DFT results

Compound  Space group  Functional  Cell volume V (Z = 1) [Å³]
SnPbZn2SeTe3  Pm  DFT-r2SCAN  250.3